{"compound": "HfZrO4", "space_group": "I-4m2", "system": "-0.75% biaxial strain in the (001) plane", "method": "r2SCAN meta-GGA", "mean atomic volume [Å3/atom]": 14.0}
{"compound": "LaSbS₃", "space_group": "Pnma", "method": "r²SCAN + SOC", "spin-orbit-induced spin splitting in the valence band [meV]": 0.00, "spin-splitting parameter α of the valence band [eV Å]": 0.00, "conduction-band spin splitting [meV]": 0.00, "SOC-induced spin-splitting parameter α (conduction band) [eV Å]": 0.00}
{"compound": "VMgO₂", "space_group": "R3̄m", "method": "r²SCAN+U", "formation energy per atom [eV per atom]": -2.59}
{"compound": "Ni₁₄MnAs", "space_group": "P4/mmm", "method": "BEEF-vdW", "DOS within ~0.4 eV of E_F [states/eV per atom]": 1.318, "spin polarization near the Fermi level [%]": -45.58, "largest on-site spin moment [μ_B]": 3.290}